Computed values

trimagnesium dibismuthide (Mg$_3$Bi$_2$) in R-3c by r2SCAN+rVV10 → distance to the convex hull 38 meV/atom, atomisation energy per atom 2.38 eV/atom, Fermi-level density of states 0.016 per eV per atom, unrenormalised electronic heat capacity coefficient 0.20 mJ/(mol K²), density 5.72 g cm⁻³, E$_{form}$ (SOC) -0.248 eV/atom; vs lab value: Mg3Bi2 (P-3m1): density 5.945 g/cm³ (298 K), formation enthalpy -36.5 kcal/mol
Y$_2$Pt$_3$GaGe$_4$ (yttrium platinum gallium germanide) in P-4m2 by r2SCAN → distance to the convex hull 56 meV/atom, atomisation energy per atom 5.20 eV/atom, Fermi-level density of states 0.24 per eV per atom, unrenormalised electronic heat capacity coefficient 5.6 mJ/(mol K²), density 10.15 g cm⁻³, E$_{form}$ (SOC) -0.827 eV/atom
ScMg$_3$Pd$_2$ intermetallic in Fd-3m by r2SCAN → distance to the convex hull 0.0 meV/atom, atomisation energy per atom 3.48 eV/atom, Fermi-level density of states 0.66 per eV per atom, unrenormalised electronic heat capacity coefficient 9.36 mJ/(mol K²), density 4.82 g cm⁻³
Mg$_3$BiN (magnesium bismuth nitride) in C2/m by r2SCAN → distance to the convex hull 129 meV/atom, atomisation energy per atom 2.95 eV/atom, Fermi-level density of states 0.19 per eV per atom, unrenormalised electronic heat capacity coefficient 2.25 mJ/(mol K²), density 5.06 g cm⁻³, E$_{form}$ (SOC) -0.492 eV/atom